Crystal  Space group  System  Theory  Remark  Result
cubic InSb(110) deposited on hexagonal BN(0001)  -  -  r²SCAN+rVV10 with HSE06 band edges  -  valence band offset Ev(film) − Ev(substrate) 2.21 eV; conduction band offset Ec(film) − Ec(substrate) -3.09 eV
NbO(AsO4)  P4/n  -  DFT (r2SCAN)  -  theoretical minimum direct band gap 3.88 eV
TlAgMnSnI6  R3  -  hybrid DFT (HSE06)  -  theoretical band gap 2.48 eV
Ca2AuZn4Ge3  P-4m2  -  DFT (r2SCAN)  -  bare intraband plasma frequency ħω_p 4.62 eV; lowest of the three principal unscreened plasma energies 2.61 eV; lowest bulk plasmon energy 13.73 eV; solar-weighted absorptance of an optically thick sample 45 %; luminous transmittance of a 10 nm thick film 24 %; spectral width of the indefinite-permittivity range 0.04 eV
CaRhAs  I4/mmm  -  DFT (r2SCAN)  -  C11 149 GPa; C12 66.2 GPa; C13 46.9 GPa; C33 120 GPa; C44 40.2 GPa; C66 75.3 GPa
C12H14N2O6S  C2/c  -  r²SCAN+rVV10  -  distance to the convex hull 240 meV atom⁻¹; cohesive energy 4.79 eV atom⁻¹; density 1.60 g cm⁻³
BaMg4Si2  Cmmm  -  DFT (r2SCAN)  -  electric field gradient Vzz at Ba 5.16 ×10²¹ V/m²; barium electric field gradient (EFG) asymmetry parameter 0.02; Ba quadrupolar coupling constant CQ (absolute value) 29.4 MHz; Ba NQR frequency ν_NQR (highest line) 14.7 MHz; electric field gradient Vzz at Si 3.68 ×10²¹ V/m²; silicon electric field gradient (EFG) asymmetry parameter 0.11
Mn3Zn2Ge5  Aem2  -  DFT (r2SCAN)  -  density 6.83 g cm⁻³; decomposition energy (negative if stable) 250 meV atom⁻¹; cohesive energy 3.05 eV atom⁻¹; Fermi-level density of states 0.37 per eV per atom
Ba2Sc2Si2O  I4/mmm  -  r²SCAN+rVV10  -  orbital-resolved DOS at EF for Ba 5d (eV⁻¹ per Ba atom) 0.017; orbital-resolved DOS at EF for Sc 3d (eV⁻¹ per Sc atom) 0.008; orbital-resolved DOS at EF for Si 3p (eV⁻¹ per Si atom) 0.021; orbital-resolved DOS at EF for O 2p (eV⁻¹ per O atom) 0.002
I41md NbAs(001) on Cmcm Fe3Al2Si4(010)  -  -  r²SCAN+rVV10  -  minimum distance across the interface d_min 2.52 Å
C34H26  P-1  -  r²SCAN+rVV10 shifted to the HSE06 gap  -  direct optical absorption onset E_onset at 1 μm⁻¹ 3.12 eV; theoretical onset energy in excess of the band gap Eg 0.12 eV; direct optical absorption onset E_onset at 10 μm⁻¹ 3.12 eV; direct absorption coefficient at 589 nm 0.00 per μm; maximum theoretical PV efficiency for a 0.5-micrometer-thick absorber (direct absorption only) 2.1 %
Fe4Co4SiGe3  Cm  -  hybrid DFT (HSE06)  doubtful: it includes the strain energy of another functional's geometry  ΔEf -0.04 eV atom⁻¹
SmBO3  P-1  Ge on B's site, site 2i at 0.02 0.79 0.24  r²SCAN with HSE06 band edges  further charges may be stable; 4f levels left out  (1+/1-) thermodynamic transition level above the valence band edge 3.30 eV; (1+/1-) thermodynamic transition level below the conduction band edge 3.67 eV
Ca3YPt4  I4/mmm  -  DFT (PBEsol)  -  bulk modulus K 87 GPa
ZnGa2Se3S  P1  -  DFT (r2SCAN)  signs depend on the cell's orientation  r11 Pockels coefficient 0.12 pm/V; r12 Pockels coefficient -0.10 pm/V; r61 Pockels coefficient -0.10 pm/V; r33 Pockels coefficient 0.07 pm/V; r21 Pockels coefficient -0.02 pm/V; r62 Pockels coefficient 0.00 pm/V
K2Pa(PO4)2  P-3  -  hybrid DFT (HSE06)  -  theoretical minimum direct band gap 3.35 eV
EuNi2Ga3  P6/mmm  -  DFT (r2SCAN)  -  net magnetization 0.00 μ_B/atom
FePt2Cu  R-3m  -  DFT (r2SCAN)  -  iron electric field gradient (EFG) asymmetry parameter 0.00; electric field gradient Vzz at Cu -2.24 ×10²¹ V/m²; copper electric field gradient (EFG) asymmetry parameter 0.00; Cu quadrupolar coupling constant CQ (absolute value) 11.9 MHz; Cu NQR frequency ν_NQR (highest line) 5.95 MHz
Hf3Ru4Zn  P4/mmm  -  DFT (r2SCAN)  -  bulk modulus K 207 GPa
Sr4MnTiO8  Cmmm  -  r²SCAN+U  -  square root of the per-axis mean-square displacement (MSD) of Sr at 298 K 0.073 Å; square root of the per-axis mean-square displacement (MSD) of Mn at 298 K 0.053 Å; square root of the per-axis mean-square displacement (MSD) of Ti at 298 K 0.060 Å; square root of the per-axis mean-square displacement (MSD) of O at 298 K 0.080 Å
Cs2Ba(SeO3)2  R-3m  -  DFT (r2SCAN)  -  theoretical band gap 4.67 eV
Mg2FeIr5B2  P4/mbm  -  DFT (r2SCAN)  metallic, and in good metals electrons carry most of the heat  bulk/shear modulus ratio 1.97; P-wave velocity VP 5.33 km/s; shear wave velocity 2.93 km/s; average acoustic velocity 3.27 km/s; θ_Debye 416 K; minimum lattice thermal conductivity κ_min 1.1 W/(m K)
LiZrRuSb  F-43m  -  DFT (PBEsol)  -  bulk modulus K 148 GPa
Cs3CeEr3Se8  R-3m  -  r²SCAN+rVV10  4f levels left out  distance to the convex hull 13 meV atom⁻¹; density 5.56 g cm⁻³